DFT results

Compound & Space group & Method & Computed band-gap energy [eV] \\
\hline
Mn9Fe4O24 & Cm & r2SCAN+U & 1.39 \\
CaMgB$_{14}$ & Imma & HSE & 1.77 \\